Simulation summary

According to r2SCAN+U, TcNiO3 [R-3] has a unit cell volume (hexagonal axes, 30 atoms) of 321.6 Å³. According to HSE12, Pd5SiP [P4/mmm] has a unit cell volume of 100.5 Å³ and a number of formula units Z of 1. According to r2SCAN+rVV10, AuRb3Te [P6_3/m] has a unit cell volume (10 atoms) of 408.6 Å³. At the PBEsol level, Al8P4As3Sb [P3m1] shows a unit cell volume (16 atoms) of 356.9 Å³ and a volume per atom of 22.31 Å³. At the r2SCAN level, Nb2CoLaO7Br [P4/mmm] shows a unit cell volume of 178.7 Å³, a number of atoms in the cell of 12 and a volume per atom of 14.89 Å³. According to HSE06, CaHF [F-43m] has a unit cell volume of 162.2 Å³, a number of formula units Z of 4 and a volume per atom of 13.52 Å³. At the r2SCAN level, CuMgSSe [R3m] shows a unit cell volume (hexagonal axes) of 516.0 Å³, a number of atoms in the cell of 24 and a volume per atom of 21.50 Å³. At the r2SCAN level, NiTi4N2 [Cmcm] shows a unit cell volume (Z = 4) of 329.6 Å³ and a volume per atom of 11.77 Å³. According to PBEsol, Ge3CO8 [C2] has a unit cell volume (24 atoms) of 365.0 Å³ and a volume per atom of 15.21 Å³. At the PBE+U level, Sr3B2V3O12 [P-62m] shows a unit cell volume (Z = 1) of 246.2 Å³. According to PBE, NiV3 [Pm-3n] has a unit cell volume (Z = 2) of 101.8 Å³. According to r2SCAN+D3(BJ), Na2FrAsS4 [I-42m] has a unit cell volume (Z = 2) of 454.9 Å³ and a volume per atom of 28.43 Å³.